First-principles data

Zr6Co16Zn7 [Fm-3m]; r2SCAN+DMFT at 600 K with a fixed double counting; T_vis of a 10 nm metal film from DMFT: 20 %; band gap in the paramagnetic state (DMFT optics): 0.0 eV; optical spectral weight ratio SW_DMFT/SW_band (0.5 eV cutoff): 100 %; α(5000 nm) from DMFT: 21.4 per μm; DMFT-calculated reflectivity R at λ = 5000 nm: 79 %; solar-weighted absorptance of a smooth, flat surface from dynamical mean-field theory: 35.4 %